Values from experiment

## UPt2Si2 (P4/nmm, CaBe2Ge2 type)
Experimental results
Sommerfeld coefficient: 32 mJ/(mol K²)

## Cr (Im-3m, bcc)
Experimental results
Sommerfeld coefficient: 1.42 mJ/(mol K²)

## HfRh3 (annealed 3 h at 1700 C)
Experimental results
Sommerfeld coefficient: 10.16 mJ/(mol K²)

## YbGa1.31Si0.69 (polycrystal, approximate, same for all compositions studied)
Experimental results
Sommerfeld coefficient: 8.1 mJ/(mol K²)